Calculated properties

According to r2SCAN+rVV10 shifted to the HSE06 gap, C6H16Cl6HfN2S2 (P21/c) has a n(589 nm) at 30° from c of 1.69, an index of refraction along b at a wavelength of 589 nm of 1.81 and a real part of the refractive index at 589 nm with the electric field 50° off the a axis of 1.87.

According to HSE06, Na2PbSe4Th (P2/m) has a calculated lowest direct bandgap of 2.32 eV, a calculated band gap with SOC of 2.00 eV and a calculated min. direct gap (incl. SOC) of 2.28 eV.